Simulation summary

Q: What does r2SCAN with HSE06 band edges give for a Rh-on-Ag antisite in 3R-RhAgO2 (remark: further charges may be stable)?
A: The (0/−) CTL above the VBM is 1.42 eV and the (0/−) CTL below the CBM is 0.69 eV.

Q: What does DD-RSH-CAM give for Si on B's site in K2Zr(BO3)2 (R-3m) (remark: further charges may be stable)?
A: The (+/−) CTL above the VBM is 4.75 eV and the (+/−) CTL below the CBM is 2.85 eV.

Q: What does DD-RSH-CAM give for Fe at the Mg position in tetragonal InMg2AgSe4 (I-42m)?
A: The (+/0) CTL above the VBM is 0.56 eV and the (+/0) CTL below the CBM is 2.33 eV.

Q: What does r2SCAN with HSE06 band edges give for Mg at the Al position in orthorhombic AlGaZnO4 (Imma) (remark: further charges may be stable)?
A: The (0/−) CTL above the VBM is 0.92 eV and the (0/−) CTL below the CBM is 4.18 eV.